We ran r²SCAN+U on MgMnO<sub>4</sub> (space group C222<sub>1</sub>, #20) and found that its plasma energy is 0.45 eV, its root-mean-square Fermi velocity is 0.90 ×10⁵ m/s, its ρ<sub>0λ</sub> product is 232 ×10⁻¹⁶ Ω m², its min. plasma freq. is 0.40 eV, its maximum plasma frequency is 0.53 eV and its ρ × λ (best axis) is 184 ×10⁻¹⁶ Ω m². We ran r²SCAN on Y2NiGa3 (space group Cm) and found that its plasma energy is 3.29 eV, its root-mean-square Fermi velocity is 4.47 ×10⁵ m/s, its ρ<sub>0λ</sub> product is 21.3 ×10⁻¹⁶ Ω m², its min. plasma freq. is 2.61 eV, its maximum plasma frequency is 3.75 eV and its ρ × λ (best axis) is 17.0 ×10⁻¹⁶ Ω m².